Computed values

A neutral C antisite on the N site (site 3 of 3) in Hf₄ZrC₂N₃ in #107 (50-site supercell, all Δμ = 0 relative to the elemental phases) was studied in r²SCAN+SOC (remark: doubtful: it includes the strain energy of another functional's geometry), where its defect formation enthalpy ΔHf equals 1.17 eV.

Within HSE06, a neutral Mg monovacancy in MgCd₃Se₄ in #156 (32-site supercell, all Δμ = 0 relative to the elemental phases) (remark: doubtful: it includes the strain energy of another functional's geometry) is found to have a defect formation enthalpy ΔHf of 5.38 eV.

A neutral Ba interstitial in BaIrZnIn in R3m (32-atom cell, from the pure elements) was studied in optB88-vdW (remark: doubtful: it includes the strain energy of another functional's geometry), where its defect formation enthalpy ΔHf equals 1.67 eV.

Within BEEF-vdW, a neutral Ni vacancy in ScNi2Si in P63/mmc (32-atom cell, from the pure elements) (remark: doubtful: it includes the strain energy of another functional's geometry) is found to have a defect formation enthalpy ΔHf of 1.48 eV.

A neutral O vacancy in Mg30CoFeO32 in P4/mmm (O-rich) was studied in r²SCAN+U, where its defect formation enthalpy ΔHf equals 6.93 eV.

A neutral Pd monovacancy (10-fold site) in Pd₃Pb₂Te₂ in #59 (28-site supercell, all Δμ = 0 relative to the elemental phases) was studied in r²SCAN+rVV10 (remark: doubtful: it includes the strain energy of another functional's geometry), where its defect formation enthalpy ΔHf equals 0.87 eV.